Computed values

Formula  Symmetry  Method  Result
La₂CuP₂O  C2/m  r2SCAN  elastic constant (C44) 35.6 GPa; elastic constant (C55) 35.6 GPa; elastic constant (C66) 47.5 GPa; elastic constant (C15) -9.2 GPa; elastic constant (C25) 14.5 GPa; elastic constant (C35) -11.9 GPa
alpha-LiAlH₄  P2₁/c  r2SCAN  elastic constant (C46) -0.3 GPa
ordered Zr₀.₂Ti₀.₈Ru  P4/mmm  r2SCAN  elastic constant (C11) 424 GPa; elastic constant (C12) 110 GPa; elastic constant (C13) 123 GPa; elastic constant (C33) 422 GPa; elastic constant (C44) 84.3 GPa; elastic constant (C66) 83.7 GPa
1T'-TaTe2  C2/m  r2SCAN+rVV10  elastic constant (C44) 34.7 GPa; elastic constant (C55) 21.3 GPa; elastic constant (C66) 32.9 GPa; elastic constant (C15) 3.0 GPa; elastic constant (C25) 5.3 GPa; elastic constant (C35) 26.5 GPa